Calculated properties

SrAl2S4 (strontium thioaluminate) (I422), +1.6% equibiaxial strain in (110)
functional: PET-OMat-S (machine-learned potential)
wavenumber of the lowest-lying optical phonon at the Brillouin zone centre (negative if imaginary): 58.06 cm-1

ordered Mg0.5Zn0.5Te (Pmn21)
functional: r2SCAN+rVV10
ratio of bulk to shear moduli (K/G): 2.57
longitudinal wave velocity: 3.80 km s⁻¹
transverse wave speed c_T: 1.92 km s⁻¹
Debye-averaged speed of sound: 2.16 km s⁻¹
θ_D: 205 K
theoretical minimum κ_L: 0.43 W m-1 K-1

B2Fr3Li2NaO6 (P-1)
functional: DFT (r2SCAN)
average QTAIM charge of Fr: 0.86 e
average QTAIM charge of Na: 0.88 e
average QTAIM charge of Li: 0.89 e
average QTAIM charge of B: 2.36 e
average QTAIM charge of O: -1.66 e

InRh4Sb3 (Pm)
functional: DFT (r2SCAN)
shear modulus μ: 64.1 GPa
tensile modulus: 167 GPa
Poisson's ratio ν: 0.30
mass per unit volume: 9.95 g/cm³
inverse volume compressibility: 137 GPa
universal elastic anisotropy index: 0.64